Na3GaF6 (R-3), Ge substituting for Ga, 1 in 4 / PET-OMat-S (machine-learned potential) / substitution energy E_sub: 2.34 eV
Ga4 Pt1 Ru3 (R-3m, No. 166), silicon-on-gallium substitution (14-fold site), 1 in 16 / MACE-MPA-0 (machine-learned potential) / substitution energy E_sub: -0.40 eV
C2 In1 Zn1 Zr4 (P-6m2, No. 187), gallium-on-zinc substitution, 1 in 4 / DFT-PBEsol / substitution energy E_sub: -1.01 eV
Pt7Cu2 (P-31m), Ni substituting for Cu, 1 in 6 / DFT (r2SCAN) (remark: doubtful) / substitution energy E_sub: 0.09 eV
Co2 Mn1 Ta1 (Fm-3m, No. 225), molybdenum-on-manganese substitution, 1 in 8 / DFT-PBEsol / substitution energy E_sub: 0.97 eV
L12 AuCu3 (Pm-3m, No. 221), scandium-on-gold substitution, 1 in 8 / r2SCAN+D3(BJ)+SOC (remark: doubtful) / substitution energy E_sub: -0.20 eV
Br1 I5 Ti2 (Amm2, No. 38), selenium-on-iodine substitution (site 2 of 3), 1 in 20 / PET-OMat-S+D3(BJ) (machine-learned potential) / substitution energy E_sub: 0.34 eV
Sc2TiZnN (P2/m), In substituting for Zn, 1 in 6 / hybrid DFT (HSE06) / substitution energy E_sub: -0.57 eV